r2SCAN run on CePmO₂Te [I4mm] finished: electron density of states mass = 1.3 m_e, effective density of conduction states at 300 K = 3.7e+19 per cm³, distance to the next conduction band of its spin = 0.22 eV, distance to the conduction bottom of the other spin = 0.36 eV, hole mass = 22 m_e, hole density of states mass = 13 m_e
r2SCAN+rVV10 run on Sc₂SeSBr₂ [Pmm2] finished: hole mass (along a) = 0.32 m_e, hole mass (along b) = 0.67 m_e, hole mass (along c) = 11 m_e
r2SCAN+rVV10 run on PbCl2-type barium bromide chloride [Pnma] finished: gap slope with pressure = -161 meV/GPa, computed gap slope with log volume = 3.49 eV, computed least direct gap slope with log volume = 2.76 eV, hydrostatic bulk modulus = 21.7 GPa
r2SCAN run on CuPSe [Pnma], evaluated at temperature T = 300 K (remark: metallic, and in good metals electrons carry most of the heat; the lattice part leaves out scattering by electrons, so may be too high) finished: lattice thermal conductivity (a) = 6.8 W/(m K), lattice thermal conductivity (b) = 7.0 W/(m K), lattice thermal conductivity (c) = 6.7 W/(m K)
LDA run on cubic antiperovskite Ba₃SnO finished: energy of formation = -1.6 eV per atom
r2SCAN + spin-orbit coupling run on CaPdF₄ [I4/mcm], electron carriers (remark: The undoped crystal's own electrons and holes change the coefficient by 10 μV/K or more up to 10¹⁸ per cm³ at 900 K, and the second set's often at heavier doping and lower temperature too. Those values hang on the gap, and on giving electrons and holes the same relaxation time. r2SCAN usually makes a gap too narrow. HSE06 gives these bands a gap of 3.42 eV) finished: highest power factor over relaxation time (300 K) = 15 ×10¹⁰ W/(m K² s), highest power factor over relaxation time (600 K) = 30 ×10¹⁰ W/(m K² s), highest power factor over relaxation time (900 K) = 34 ×10¹⁰ W/(m K² s)
r2SCAN run on Co₂Al [Cmcm] finished: interband ε2 (3 eV) = 12, interband ε2 (5 eV) = 6.5
r2SCAN+rVV10 with HSE06 band edges run on orthorhombic TaNi₃ (010) on top of rhombohedral indium monoselenide (0001) (remark: this method failed a lab check: a barrier's change between two metals on one substrate) finished: electron barrier = 0.36 eV, hole barrier = 0.76 eV
r2SCAN+rVV10 shifted to the HSE06 gap run on SbAsTe₃ [C2/m] finished: refractive index at long wavelengths = 5.70, electronic permittivity = 32.5, refractive index at 589 nm = 5.28, birefringence at long wavelengths = 1.462, birefringence at 589 nm = 1.660, onset of direct absorption at 1 per μm = 0.65 eV
r2SCAN run on CePmS₃ [Pnma] (remark: 4f levels left out) finished: energy above hull = 0.0 meV/atom, density = 5.30 g/cm³, net moment without the 4f moments of Pm = 0.00 μB per formula unit
r2SCAN run on cubic cesium potassium antimonide finished: density = 3.43 g/cm³, energy above competing phases = -14 meV/atom, cohesive energy = 1.80 eV/atom
r2SCAN run on amorphous Hf90Ba10 oxide (remark: a learned potential made the glass) finished: static dielectric constant = 16.744
r2SCAN run on MnRhIrPt [Pmmm] finished: elastic constant (C11) = 355 GPa, elastic constant (C12) = 194 GPa, elastic constant (C13) = 186 GPa, elastic constant (C22) = 367 GPa, elastic constant (C23) = 168 GPa, elastic constant (C33) = 390 GPa
r2SCAN+U run on CaCo(SeO₄)₂ [R-3] finished: field gradient Vzz (Ca) = -0.22 ×10²¹ V/m², field gradient's asymmetry (Ca) = 0.00, quadrupole coupling size (Ca) = 0.215 MHz, highest NQR line (Ca) = 0.046 MHz, field gradient Vzz (Co) = 9.43 ×10²¹ V/m², field gradient's asymmetry (Co) = 0.00
r2SCAN+rVV10 run on GaPSe4 [P21/c] finished: elastic constant (C44) = 15.8 GPa, elastic constant (C55) = 22.3 GPa, elastic constant (C66) = 14.9 GPa, elastic constant (C15) = -4.4 GPa, elastic constant (C25) = -1.6 GPa, elastic constant (C35) = -10.1 GPa
r2SCAN + spin-orbit coupling run on PbO₂ (lead dioxide) [C2/m], holes (remark: The undoped crystal's own electrons and holes change the coefficient by 10 μV/K or more up to 10¹⁹ per cm³ at 300 K, up to 10²⁰ at 600 K and up to 10²¹ at 900 K, and the second set's often at heavier doping and lower temperature too. Those values, of which some even have their sign reversed, hang on the gap, and on giving electrons and holes the same relaxation time. r2SCAN usually makes a gap too narrow. HSE06 gives these bands a gap of 0.77 eV) finished: highest power factor over relaxation time (300 K) = 18 ×10¹⁰ W/(m K² s), highest power factor over relaxation time (600 K) = 28 ×10¹⁰ W/(m K² s), highest power factor over relaxation time (900 K) = 21 ×10¹⁰ W/(m K² s)
r2SCAN run on β-pentalithium aluminate finished: gap slope with pressure = 72.0 meV/GPa, computed gap slope with log volume = -6.29 eV, computed least direct gap slope with log volume = -6.18 eV, hydrostatic bulk modulus = 87.5 GPa
PBEsol+DMFT run on GdMnRuGe2 [I-4m2], +1% biaxial strain in the (001) plane finished: largest lasting moment of a d shell in the paramagnet = 2.745 μB, largest instantaneous moment of a d shell = 3.094 μB
r2SCAN run on CuSb₃(PO₄)₆ [R3] finished: other spins edge below the valence band top = 0.08 eV, other spins edge above the conduction band bottom = 2.08 eV
HSE06 + spin-orbit coupling run on Bi₄Nb₂O₁₁ [P-1], electron carriers finished: Seebeck coefficient at 600 K (doping 1e+18 per cm³) = -686 μV/K, Seebeck coefficient at 600 K (doping 1e+19 per cm³) = -487 μV/K, Seebeck coefficient at 600 K (doping 1e+20 per cm³) = -289 μV/K, Seebeck coefficient at 600 K (doping 1e+21 per cm³) = -90 μV/K
r2SCAN+rVV10 run on BaThBr₆ [Pmma], excess electron self-trapped as a small polaron finished: trapping energy = 0.41 eV, level below conduction band = 0.96 eV, distortion energy = 0.55 eV, hopping barrier = 0.03 eV
r2SCAN+rVV10 with HSE06 band edges run on LiBaAs [P-6m2], Vac(As) (remark: further charges may be stable) finished: emission width at 300 K (hole capture at charge +1) = 0.29 eV
HSE06 run on CaGa3Ge [Cm] (remark: doubtful: it includes the strain energy of another functional's geometry) finished: energy of formation = -0.3 eV per atom
the study of a defect (r2SCAN, against HSE06's band edges) run on MgBeAl₂Si₂N₆ [Cm], Naᵢ finished: defect's formation energy in mid-gap, under the growth that favours it = 4.53 eV, mid-gap cost of interstitial Na from its element = 4.53 eV
r2SCAN run on anti-CdI2-type dititanium oxide [P-3m1], O 1s core-level photoemission, reference: IrO2, in space group 136 finished: binding energy from the Fermi level = 531.99 eV, binding energy shift = 1.99 eV, initial state part of the shift = 1.42 eV, screening part of the shift = 0.57 eV
r2SCAN with HSE06 band edges run on baddeleyite-type NbON [P21/c], Co on Nb's site (remark: further charges may be stable) finished: unpaired electrons (charge -1) = 1, unpaired electrons (charge -3) = 3
r2SCAN run on Pr₂Te₄O₁₁ [C2/c], evaluated at temperature T = 300 K finished: median speed (heat carriers along the best direction) = 2.0 km/s, median lifetime (heat carriers along the best direction) = 11 ps
r2SCAN run on wurtzite ZnO [P63mc], Ag on Zn's site next to Al on Zn's site finished: binding energy (positive if they attract) (Ag_Zn(0) + Al_Zn(+1) → Ag_Zn–Al_Zn(+1)) = 0.21 eV, binding energy (positive if they attract) (Ag_Zn(-1) + Al_Zn(+1) → Ag_Zn–Al_Zn(0)) = 0.59 eV
r2SCAN+rVV10 with HSE06 band edges run on SiSe2 [P21/c], Br on Se's site, site 4e at 0.49 0.19 0.73 finished: emission width at 300 K (hole capture at charge 0) = 0.52 eV
WC run on Na₂SrPbCl₆ [R3] finished: volume = 29 Å³ per atom
r2SCAN run on BaAu₂In₃ [C2/m] finished: mean Bader basin volume (Ba) = 27.4 Å³, mean Bader basin volume (Au) = 29.1 Å³, mean Bader basin volume (In) = 23.2 Å³
LDA run on HgInI [F-43m] finished: hole mass (harmonic mean over directions) = 0.164 m_e